MS1 gives Zr2MoB6 (space group P6/mmm, no. 191) a mean density of states in a window of roughly ±0.2 eV centred on E_F of 0.313 states/eV per atom.
r2SCAN predicts that a neutral Au vacancy (8-fold site) in BaAu4In6 (space group P-6m2) (33-atom cell) has a mean density of states in a window of roughly ±0.4 eV centred on E_F of 0.357 states/eV per atom.
r2SCAN predicts that La2TaMoN5 (space group P21, no. 4) has an average partial charge on lanthanum by Bader partitioning of 1.91 e, an average partial charge on tantalum by Bader partitioning of 2.34 e, an average partial charge on molybdenum by Bader partitioning of 1.81 e and an average partial charge on nitrogen by Bader partitioning of -1.59 e.
r2SCAN gives Ta4GeC2S (space group P-6m2) a C_abs/V of a small sphere in water (400–700 nm) of 17 μm²/μm³ and a C_abs/V of a small sphere in water (700–1350 nm) of 3.7 μm²/μm³.